α-aluminum oxide, chlorine–hydrogen complex (Cl_O–H_i) by HSE06 hybrid DFT (remark: a lower state of Cl_O–H_i(+3) may be missing; shallow levels aren't counted) -> highest stable q 3 e